Calculated properties

DFT (r2SCAN) predicts that Sc4Co2CuGa intermetallic (R-3m, #166) has an interband contribution to ε_2 at 0.5 eV of 55, an interband contribution to ε_2 at 0.75 eV of 46, an interband contribution to ε_2 at 1 eV of 26, an interband contribution to ε_2 at 1.25 eV of 17, an interband contribution to ε_2 at 1.5 eV of 10 and an interband contribution to ε_2 at 2 eV of 17.
HISS+SOC gives SrLa2S2F4 (I4/mmm, #139) a bulk modulus B of 94 GPa.
MACE-MPA-0 (machine-learned potential) predicts that ZrCo2P2 (P-3m1) (at 1.5 GPa) has a frequency of the lowest Γ-point optical mode (negative values denote imaginary frequencies) of 152.9 1/cm.
DFT (r2SCAN) gives a neutral vacancy on the O sublattice (VO) in simple cubic BaBiO3 (under oxygen-rich conditions) (remark: Another defect let the crystal relax to a form that is 4 meV per atom lower, so the crystal may be unstable, though in a metal so small a gain may come from the sampling of k-points) a defect formation energy without geometry optimisation of 2.38 eV.
DFT (LDA) predicts that the hafnium zirconium sulfide HfZrS4 (P2/m, #10) (remark: doubtful: it includes the strain energy of another functional's geometry) has a ΔE_mix vs. R-3m HfS2 and R-3m ZrS2 of 0.725 meV per atom.
a dielectric-dependent hybrid + spin-orbit coupling gives NaTaO3/AgTaxSb1−xO3 (x = 0.5), strained to NaTaO3 (001) (remark: this method failed a lab check: barrier for electrons) a CBO (AgTa0.5Sb0.5O3 − NaTaO3) of 0.044 eV.
DFT (r2SCAN) gives Ca5Pt4Ag intermetallic (P4/mmm, #123) a ρλ product along the least favorable axis of 30.9 ×10⁻¹⁶ Ω m².
r2SCAN+rVV10 shifted to the HSE06 gap predicts that NaAcOBr2 (P4/nmm, #129) has a direct optical absorption onset E_onset at 1 μm⁻¹ of 5.74 eV, a theoretical optical absorption onset relative to E_g of 0.22 eV, a direct optical absorption onset E_onset at 10 μm⁻¹ of 6.54 eV, a direct contribution to the absorption coefficient at 589 nm of 0.00 per μm and a maximum theoretical PV efficiency for a 0.5-micrometer-thick absorber (direct absorption only) of 0.0 %.